Task: estimate the r²SCAN result for D03 Fe3Ge (+1% biaxial strain in the (110) plane).
Answer: lowest Γ-point phonon frequency excluding acoustic modes (imaginary reported as negative) 182.5 cm^-1

Q: What does GGA-PBEsol give for monoclinic Ag-Bi compound Ag7Bi3 [C2/m, #12]?
A: The lowest Γ-point phonon frequency excluding acoustic modes (imaginary reported as negative) is 34.91 cm^-1.